According to HSE06+D3, CuInGeS₄ (space group I-4) has a unit-cell volume (Z = 2) of 289.0 Å³.
According to r²SCAN, WRe₃ON₇H₄ (space group Pm) has a cell volume of 146.2 Å³ and a number of atoms in the cell of 16.
According to PBEsol, La₅Ga₂ intermetallic (space group C2/c) has a unit-cell volume of 808.0 Å³, a number of formula units Z of 4 and a volume per atom of 28.86 Å³.
According to MACE-MPA-0 (machine-learned potential), TaNb₂AlCN₃ (space group Pmm2) has a cell volume V of 85.40 Å³ and a number of formula units Z of 1.
At the PBEsol level, PdCuSc₂ intermetallic (space group Fm-3m) shows a conventional cell volume of 273.1 Å³ and a number of atoms in the cell of 16.
At the LDA level, ZrVSiGe (space group Pmm2) shows a unit cell volume of 124.7 Å³ and a number of formula units Z of 2.
At the HSEsol level, NaCl-type strontia shows a unit cell volume of 132.9 Å³ and a number of formula units Z of 4.
According to r2SCAN+D3(BJ), Bi3SbP4S4 (space group P1) has a volume of the unit cell (12 atoms) of 318.0 Å³.
According to r²SCAN, Ni₄PdAgIn₆ intermetallic (space group P2/m) has a volume of the conventional unit cell (Z = 1) of 222.7 Å³ and a volume per atom of 18.56 Å³.
According to HSE03, the silver indium antimonide AgInSb (space group I4mm) has a unit cell volume of 142.6 Å³ and a number of atoms in the cell of 6.
At the r2SCANh level, BiCd₂SbO₆ (space group R3) shows a unit cell volume (hexagonal axes) of 410.4 Å³ and a number of formula units Z of 3.
At the r²SCAN level, L12 TmPt₃ shows a volume of the unit cell of 66.84 Å³, a number of atoms in the cell of 4 and a volume per atom of 16.71 Å³.
According to r²SCAN, Y₂IrZn intermetallic (space group Fm-3m) has a volume of the unit cell of 334.9 Å³ and a number of formula units Z of 4.
At the PBEsol level, AgAlSn intermetallic (space group I4mm) shows a conventional cell volume (6 atoms) of 118.2 Å³.
At the PET-OMat-S (machine-learned potential) level, Pt4Sn (space group I4/m) shows a cell volume of 165.8 Å³ and a number of formula units Z of 2.
At the r²SCAN level, the cesium iridium silicide CsIr₂Si₂ (space group I4/mmm) shows a unit-cell volume (Z = 2) of 242.7 Å³.
At the r2SCAN+rVV10 level, the magnesium cadmium sulfide MgCdS₂ (space group P3m1) shows a unit cell volume (16 atoms) of 379.5 Å³ and a volume per atom of 23.72 Å³.
According to HSE06, the barium yttrium indium antimonide Ba₃YInSb₄ (space group Pnma) has a volume of the unit cell of 1371 Å³ and a number of atoms in the cell of 36.
According to PET-OMAD-S (machine-learned potential), InGa5Al2As8 (space group R3m) has a volume of the unit cell (hexagonal axes) of 1126 Å³, a number of formula units Z of 3 and a volume per atom of 23.45 Å³.
According to r²SCAN, InGaAl₄Bi₂Sb₄ (space group Cm) has a unit-cell volume (24 atoms) of 749.3 Å³ and a volume per atom of 31.22 Å³.
According to PBEsol, Cs2HgS2 (space group I4/mmm) has a volume of the unit cell of 417.1 Å³ and a number of formula units Z of 2.
According to PBE, HfAg₃ intermetallic (space group Pm-3m) has a conventional cell volume (Z = 1) of 76.25 Å³.
According to PBEsol, the thallium nickel tin telluride Tl₂NiSnTe₄ (space group I-42m) (remark: doubtful: it relaxed to a cell whose proportions differ from the given one's by over 8%) has a volume of the conventional unit cell (Z = 2) of 454.7 Å³ and a volume per atom of 28.42 Å³.
According to PBE, the tantalum niobium boride Ta₄NbB₅ (space group Cmcm) has a volume of the conventional unit cell of 455.2 Å³ and a number of formula units Z of 4.